First-principles data

Y3TaC2H4 [P-3m1]
functional: PET-OMAD, quasi-harmonic to first order (on a structure that the potential relaxed and DFT didn't)
orientationally averaged coefficient of linear thermal expansion α at 300 K from a machine-learned interatomic potential: 8.0 ppm/°C
linear thermal expansivity α averaged over 300–1000 K with a machine-learned force field: 10.9 ppm/°C
average Grüneisen parameter at 300 K from a machine-learning potential: 1.43
linear thermal expansion coefficient along the a axis at 300 K from a machine-learning potential: 9.3 ppm/°C
linear thermal expansivity parallel to b at T = 300 K (machine-learned force field): 9.3 ppm/°C
linear thermal expansion coefficient α_c at 300 K calculated with a machine learning interatomic potential: 5.5 ppm/°C

LiPdSn intermetallic [Cmcm]
functional: a learned potential, quasi-harmonic to first order, on a structure that the potential relaxed and DFT didn't
orientationally averaged coefficient of linear thermal expansion α at 300 K from a machine-learned interatomic potential: 16.4 ppm/°C
average Grüneisen parameter at 300 K from a machine-learning potential: 1.84
(∂P/∂T)_V at 300 K from a machine-learned interatomic potential: 4.20 MPa/K
linear thermal expansion coefficient along the a axis at 300 K from a machine-learning potential: 28.4 ppm/°C
linear thermal expansivity parallel to b at T = 300 K (machine-learned force field): -1.5 ppm/°C
linear thermal expansion coefficient α_c at 300 K calculated with a machine learning interatomic potential: 22.4 ppm/°C

HoMgIn [P-62m]
functional: a learned potential, quasi-harmonic to first order, on a structure that the potential relaxed and DFT didn't
orientationally averaged coefficient of linear thermal expansion α at 300 K from a machine-learned interatomic potential: 13.8 ppm/°C
linear thermal expansivity α averaged over 300–1000 K with a machine-learned force field: 14.3 ppm/°C
average Grüneisen parameter at 300 K from a machine-learning potential: 1.52
(∂P/∂T)_V at 300 K from a machine-learned interatomic potential: 2.45 MPa/K
linear thermal expansion coefficient along the a axis at 300 K from a machine-learning potential: 15.3 ppm/°C
linear thermal expansivity parallel to b at T = 300 K (machine-learned force field): 15.3 ppm/°C

CsRbF2 (cesium rubidium fluoride) [Fd-3m]
functional: PET-OMAD, quasi-harmonic to first order (on a structure that the potential relaxed and DFT didn't)
orientationally averaged coefficient of linear thermal expansion α at 300 K from a machine-learned interatomic potential: 42.1 ppm/°C
average Grüneisen parameter at 300 K from a machine-learning potential: 1.94
linear thermal expansion coefficient along the a axis at 300 K from a machine-learning potential: 42.1 ppm/°C
linear thermal expansivity parallel to b at T = 300 K (machine-learned force field): 42.1 ppm/°C
linear thermal expansion coefficient α_c at 300 K calculated with a machine learning interatomic potential: 42.1 ppm/°C

CaCN2 [Pnnm]
functional: a learned potential, quasi-harmonic to first order, on a structure that the potential relaxed and DFT didn't
orientationally averaged coefficient of linear thermal expansion α at 300 K from a machine-learned interatomic potential: 10.4 ppm/°C
linear thermal expansivity α averaged over 300–1000 K with a machine-learned force field: 11.8 ppm/°C
average Grüneisen parameter at 300 K from a machine-learning potential: 1.07
(∂P/∂T)_V at 300 K from a machine-learned interatomic potential: 2.16 MPa/K
linear thermal expansion coefficient along the a axis at 300 K from a machine-learning potential: 7.8 ppm/°C
linear thermal expansivity parallel to b at T = 300 K (machine-learned force field): 10.2 ppm/°C

PdGa intermetallic [P213]
functional: a learned potential, quasi-harmonic to first order, on a structure that the potential relaxed and DFT didn't
orientationally averaged coefficient of linear thermal expansion α at 300 K from a machine-learned interatomic potential: 12.9 ppm/°C
linear thermal expansivity α averaged over 300–1000 K with a machine-learned force field: 13.3 ppm/°C
average Grüneisen parameter at 300 K from a machine-learning potential: 2.15
(∂P/∂T)_V at 300 K from a machine-learned interatomic potential: 5.83 MPa/K
linear thermal expansion coefficient along the a axis at 300 K from a machine-learning potential: 12.9 ppm/°C
linear thermal expansivity parallel to b at T = 300 K (machine-learned force field): 12.9 ppm/°C

PrAlO3 (praseodymium aluminum oxide) [R-3c]
functional: a learned potential, quasi-harmonic to first order, on a structure that the potential relaxed and DFT didn't
orientationally averaged coefficient of linear thermal expansion α at 300 K from a machine-learned interatomic potential: 7.8 ppm/°C
linear thermal expansivity α averaged over 300–1000 K with a machine-learned force field: 9.4 ppm/°C
average Grüneisen parameter at 300 K from a machine-learning potential: 1.63
(∂P/∂T)_V at 300 K from a machine-learned interatomic potential: 4.75 MPa/K
linear thermal expansion coefficient along the a axis at 300 K from a machine-learning potential: 5.5 ppm/°C
linear thermal expansivity parallel to b at T = 300 K (machine-learned force field): 5.5 ppm/°C

Pd2Cu3Cd4In intermetallic [P4/mmm]
functional: a learned potential, quasi-harmonic to first order, on a structure that the potential relaxed and DFT didn't
orientationally averaged coefficient of linear thermal expansion α at 300 K from a machine-learned interatomic potential: 17.8 ppm/°C
average Grüneisen parameter at 300 K from a machine-learning potential: 2.34
(∂P/∂T)_V at 300 K from a machine-learned interatomic potential: 5.84 MPa/K
linear thermal expansion coefficient along the a axis at 300 K from a machine-learning potential: 17.4 ppm/°C
linear thermal expansivity parallel to b at T = 300 K (machine-learned force field): 17.4 ppm/°C
linear thermal expansion coefficient α_c at 300 K calculated with a machine learning interatomic potential: 18.6 ppm/°C

PrPd2Hg4Tl3 intermetallic [I4/mmm]
functional: a learned potential, quasi-harmonic to first order, on a structure that the potential relaxed and DFT didn't
orientationally averaged coefficient of linear thermal expansion α at 300 K from a machine-learned interatomic potential: 18.8 ppm/°C
average Grüneisen parameter at 300 K from a machine-learning potential: 2.26
(∂P/∂T)_V at 300 K from a machine-learned interatomic potential: 3.98 MPa/K
linear thermal expansion coefficient along the a axis at 300 K from a machine-learning potential: 20.8 ppm/°C
linear thermal expansivity parallel to b at T = 300 K (machine-learned force field): 20.8 ppm/°C
linear thermal expansion coefficient α_c at 300 K calculated with a machine learning interatomic potential: 14.7 ppm/°C

AgP2 (silver phosphide) [P21/c]
functional: a learned potential, quasi-harmonic to first order, on a structure that the potential relaxed and DFT didn't
orientationally averaged coefficient of linear thermal expansion α at 300 K from a machine-learned interatomic potential: 10.2 ppm/°C
linear thermal expansivity α averaged over 300–1000 K with a machine-learned force field: 11.1 ppm/°C
average Grüneisen parameter at 300 K from a machine-learning potential: 1.17
(∂P/∂T)_V at 300 K from a machine-learned interatomic potential: 2.27 MPa/K